Computed values

Q: What does r2SCAN give for triclinic Ge3Si5 [P1]?
A: The lowest q = 0 optical phonon frequency ν_opt (minus sign if imaginary) is 119.3 cm^-1.

Q: What does r2SCAN give for tetragonal Li2CaSiO4 (lithium calcium silicate) [I-42m]?
A: The largest electro-optic tensor element r_ij is 0.68 pm/V, the max. electro-optic FOM (n³r) is 3.29 pm/V and the max. EO figure of merit n³r/ε_r (ε_r parallel to the field) is 0.28 pm/V.

Q: What does r2SCAN give for a (221) slab of cubic Mo6PZn [Pm-3]?
A: The surface formation energy is 2.73 J m⁻².

Q: What does PBEsol give for rhombohedral Al5As5Ga2Sb2 [R3m] (remark: without LO-TO splitting)?
A: The highest optical phonon frequency at Γ is 369 cm^-1.

Task: estimate the PBEsol result for Rb2TeF4Br2 [I4/mmm].
Answer: elastic stiffness c13 10.76 GPa, elastic stiffness c33 27.66 GPa, elastic stiffness c44 2.78 GPa, polycrystalline Poisson's ratio ν (Hill average) 0.369, v_L (polycrystal) 2.353 km/s and transverse wave speed c_T in a polycrystalline solid 1.072 km/s

Q: What does r2SCAN+rVV10 give for C12H14N4O8P2 [P-1]?
A: The computed E_g is 3.22 eV.

Task: estimate the r2SCAN+rVV10 result for monoclinic F10Se2Sr [C2/c].
Answer: elastic modulus c46 8.1 GPa

Q: What does r2SCAN+rVV10 give for orthorhombic Ag2BaSiTe4 [I222]?
A: The E_form is -0.61 eV per atom.